DFT results

Ba2Pt4Ga3Ge (P-4m2) by DFT (r2SCAN) → hull distance 53 meV atom⁻¹, crystal binding energy relative to isolated atoms 4.77 eV/atom, D(EF) 0.53 per eV per atom, bare Sommerfeld coefficient 12.5 mJ/(mol K²), density ρ 10.59 g cm⁻³, heat of formation with spin-orbit effects included -0.827 eV/atom
MgRhIr2 (Imma) by DFT (r2SCAN) → hull distance 50 meV atom⁻¹, crystal binding energy relative to isolated atoms 5.59 eV/atom, D(EF) 0.77 per eV per atom, bare Sommerfeld coefficient 7.24 mJ/(mol K²), density ρ 14.84 g cm⁻³, heat of formation with spin-orbit effects included -0.245 eV/atom
CaZrAu2Ga2 (P-6m2) by DFT (r2SCAN) → hull distance 0.0 meV atom⁻¹, crystal binding energy relative to isolated atoms 4.13 eV/atom, D(EF) 0.23 per eV per atom, bare Sommerfeld coefficient 3.24 mJ/(mol K²), density ρ 9.08 g cm⁻³, heat of formation with spin-orbit effects included -0.774 eV/atom
YCo6Si6 (P6/mmm) by DFT (r2SCAN) → hull distance 168 meV atom⁻¹, crystal binding energy relative to isolated atoms 5.07 eV/atom, D(EF) 0.28 per eV per atom, bare Sommerfeld coefficient 8.7 mJ/(mol K²), density ρ 6.45 g cm⁻³
RaInSb (Pnma) by r2SCAN+rVV10 → hull distance 7 meV atom⁻¹, crystal binding energy relative to isolated atoms 3.20 eV/atom, D(EF) 0.06 per eV per atom, bare Sommerfeld coefficient 0.39 mJ/(mol K²), density ρ 6.66 g cm⁻³, heat of formation with spin-orbit effects included -0.832 eV/atom
RuRh3Pt12 (P4/mmm) by DFT (r2SCAN) → hull distance 21 meV atom⁻¹, crystal binding energy relative to isolated atoms 5.68 eV/atom, D(EF) 1.57 per eV per atom, bare Sommerfeld coefficient 59.0 mJ/(mol K²), density ρ 19.11 g cm⁻³, heat of formation with spin-orbit effects included -0.006 eV/atom
SrMg2AuSi (I4mm) by DFT (r2SCAN) → hull distance 7 meV atom⁻¹, crystal binding energy relative to isolated atoms 3.21 eV/atom, D(EF) 0.37 per eV per atom, bare Sommerfeld coefficient 4.35 mJ/(mol K²), density ρ 5.23 g cm⁻³, heat of formation with spin-orbit effects included -0.563 eV/atom
Ba3Pd2Ag (R-3c) by DFT (r2SCAN) → hull distance 27 meV atom⁻¹, crystal binding energy relative to isolated atoms 3.32 eV/atom, D(EF) 0.61 per eV per atom, bare Sommerfeld coefficient 8.58 mJ/(mol K²), density ρ 6.17 g cm⁻³
Mn2CoGa (Imm2) by DFT (r2SCAN) → hull distance 40 meV atom⁻¹, crystal binding energy relative to isolated atoms 3.74 eV/atom, D(EF) 0.29 per eV per atom, bare Sommerfeld coefficient 2.68 mJ/(mol K²), density ρ 7.56 g cm⁻³
La4C2N5 (C2/m) by DFT (r2SCAN) → hull distance 40 meV atom⁻¹, crystal binding energy relative to isolated atoms 6.16 eV/atom, D(EF) 0.25 per eV per atom, bare Sommerfeld coefficient 6.5 mJ/(mol K²), density ρ 6.75 g cm⁻³
Sr8GaAl2 (C2/m) by DFT (r2SCAN) → hull distance 23 meV atom⁻¹, crystal binding energy relative to isolated atoms 2.38 eV/atom, D(EF) 0.31 per eV per atom, bare Sommerfeld coefficient 7.9 mJ/(mol K²), density ρ 3.15 g cm⁻³
LaRh5P2 (Immm) by DFT (r2SCAN) → hull distance 1 meV atom⁻¹, crystal binding energy relative to isolated atoms 5.66 eV/atom, D(EF) 0.56 per eV per atom, bare Sommerfeld coefficient 10.64 mJ/(mol K²), density ρ 9.45 g cm⁻³
Y2CoNi (P21/m) by DFT (r2SCAN) → hull distance 51 meV atom⁻¹, crystal binding energy relative to isolated atoms 4.60 eV/atom, D(EF) 0.53 per eV per atom, bare Sommerfeld coefficient 4.96 mJ/(mol K²), density ρ 6.01 g cm⁻³
VRh5 (Cmmm) by DFT (r2SCAN) → hull distance 0.0 meV atom⁻¹, crystal binding energy relative to isolated atoms 5.60 eV/atom, D(EF) 0.71 per eV per atom, bare Sommerfeld coefficient 10.02 mJ/(mol K²), density ρ 11.56 g cm⁻³
Sc5Rh2In4 (Pbam) by DFT (r2SCAN) → hull distance 0.0 meV atom⁻¹, crystal binding energy relative to isolated atoms 4.46 eV/atom, D(EF) 0.45 per eV per atom, bare Sommerfeld coefficient 11.8 mJ/(mol K²), density ρ 6.56 g cm⁻³
RbSrRu2O8 (C2/m) by DFT (r2SCAN) → hull distance 69 meV atom⁻¹, crystal binding energy relative to isolated atoms 4.61 eV/atom, D(EF) 0.44 per eV per atom, bare Sommerfeld coefficient 12.4 mJ/(mol K²), density ρ 3.72 g cm⁻³
ScMg3Cu8 (R3m) by DFT (r2SCAN) → hull distance 5 meV atom⁻¹, crystal binding energy relative to isolated atoms 3.53 eV/atom, D(EF) 0.55 per eV per atom, bare Sommerfeld coefficient 15.5 mJ/(mol K²), density ρ 6.11 g cm⁻³
Ca3Cu2Al9 (Immm) by DFT (r2SCAN) → hull distance 65 meV atom⁻¹, crystal binding energy relative to isolated atoms 3.59 eV/atom, D(EF) 0.32 per eV per atom, bare Sommerfeld coefficient 10.4 mJ/(mol K²), density ρ 3.04 g cm⁻³
PdIn4Ga (I41/amd) by DFT (r2SCAN) → hull distance 0.0 meV atom⁻¹, crystal binding energy relative to isolated atoms 3.02 eV/atom, D(EF) 0.35 per eV per atom, bare Sommerfeld coefficient 4.92 mJ/(mol K²), density ρ 7.61 g cm⁻³
Sc2Pt3Sn (P-3m1) by DFT (r2SCAN) → hull distance 91 meV atom⁻¹, crystal binding energy relative to isolated atoms 5.80 eV/atom, D(EF) 0.47 per eV per atom, bare Sommerfeld coefficient 6.60 mJ/(mol K²), density ρ 12.34 g cm⁻³, heat of formation with spin-orbit effects included -1.032 eV/atom
La3Ni8Ag (R3m) by DFT (r2SCAN) → hull distance 40 meV atom⁻¹, crystal binding energy relative to isolated atoms 4.55 eV/atom, D(EF) 0.55 per eV per atom, bare Sommerfeld coefficient 15.6 mJ/(mol K²), density ρ 8.91 g cm⁻³
Lu7Te (Cmcm) by DFT (r2SCAN) → hull distance 14 meV atom⁻¹, crystal binding energy relative to isolated atoms 4.40 eV/atom, D(EF) 0.99 per eV per atom, bare Sommerfeld coefficient 18.72 mJ/(mol K²), density ρ 9.99 g cm⁻³, heat of formation with spin-orbit effects included -0.327 eV/atom
Sc5Ga2Sb2 (Cmce) by DFT (r2SCAN) → hull distance 0.0 meV atom⁻¹, crystal binding energy relative to isolated atoms 4.34 eV/atom, D(EF) 0.40 per eV per atom, bare Sommerfeld coefficient 8.37 mJ/(mol K²), density ρ 5.05 g cm⁻³, heat of formation with spin-orbit effects included -0.903 eV/atom
Sr4AlSn8 (Pmm2) by DFT (r2SCAN) → hull distance 123 meV atom⁻¹, crystal binding energy relative to isolated atoms 3.27 eV/atom, D(EF) 0.47 per eV per atom, bare Sommerfeld coefficient 14.6 mJ/(mol K²), density ρ 5.37 g cm⁻³, heat of formation with spin-orbit effects included -0.437 eV/atom
YMgRh4 (F-43m) by DFT (r2SCAN) → hull distance 1 meV atom⁻¹, crystal binding energy relative to isolated atoms 5.15 eV/atom, D(EF) 0.64 per eV per atom, bare Sommerfeld coefficient 9.12 mJ/(mol K²), density ρ 8.67 g cm⁻³
PdSnSb (P21/c) by DFT (r2SCAN) → hull distance 0.0 meV atom⁻¹, crystal binding energy relative to isolated atoms 3.65 eV/atom, D(EF) 0.19 per eV per atom, bare Sommerfeld coefficient 1.38 mJ/(mol K²), density ρ 8.36 g cm⁻³, heat of formation with spin-orbit effects included -0.344 eV/atom
LiTl2U2S6 (C2/m) by r2SCAN+rVV10 → hull distance 18 meV atom⁻¹, crystal binding energy relative to isolated atoms 4.68 eV/atom, D(EF) 0.13 per eV per atom, bare Sommerfeld coefficient 3.4 mJ/(mol K²), density ρ 6.00 g cm⁻³, heat of formation with spin-orbit effects included -1.316 eV/atom
CoIrZnGa (F-43m) by DFT (r2SCAN) → hull distance 37 meV atom⁻¹, crystal binding energy relative to isolated atoms 4.32 eV/atom, D(EF) 0.23 per eV per atom, bare Sommerfeld coefficient 2.12 mJ/(mol K²), density ρ 12.37 g cm⁻³, heat of formation with spin-orbit effects included -0.264 eV/atom
CaGa5 (Immm) by DFT (r2SCAN) → hull distance 95 meV atom⁻¹, crystal binding energy relative to isolated atoms 2.97 eV/atom, D(EF) 0.29 per eV per atom, bare Sommerfeld coefficient 4.14 mJ/(mol K²), density ρ 5.43 g cm⁻³
Ba3Pd2Pt7 (R-3m) by DFT (r2SCAN) → hull distance 0.0 meV atom⁻¹, crystal binding energy relative to isolated atoms 5.22 eV/atom, D(EF) 0.51 per eV per atom, bare Sommerfeld coefficient 14.5 mJ/(mol K²), density ρ 13.61 g cm⁻³, heat of formation with spin-orbit effects included -0.680 eV/atom
ScHfNiCu (F-43m) by DFT (r2SCAN) → hull distance 85 meV atom⁻¹, crystal binding energy relative to isolated atoms 5.03 eV/atom, D(EF) 0.60 per eV per atom, bare Sommerfeld coefficient 5.68 mJ/(mol K²), density ρ 8.85 g cm⁻³, heat of formation with spin-orbit effects included -0.305 eV/atom
CrHfSe4 (P2/m) by r2SCAN+rVV10 → hull distance 60 meV atom⁻¹, crystal binding energy relative to isolated atoms 4.61 eV/atom, D(EF) 0.42 per eV per atom, bare Sommerfeld coefficient 5.94 mJ/(mol K²), density ρ 6.68 g cm⁻³, heat of formation with spin-orbit effects included -1.067 eV/atom